{"formula": "Fr₂NaInF₆", "sg": "Fm3̄m, cubic", "xc": "r2SCAN", "conventional cell volume [Å³]": 732.2, "number of atoms in the cell": 40, "volume per atom [Å³]": 18.31}
{"formula": "double perovskite Rb₂NaInF₆", "xc": "HSE06", "unit-cell volume (Z = 4) [Å³]": 669.8}
{"formula": "LaZn₂", "sg": "P6/mmm, hexagonal", "xc": "PET-OMat-S (machine-learned potential)", "unit cell volume [Å³]": 69.48, "number of formula units Z": 1}
{"formula": "YPd₆Zn", "sg": "P4/mmm, tetragonal", "xc": "PBEsol", "volume of the unit cell [Å³]": 123.9, "number of atoms in the cell": 8}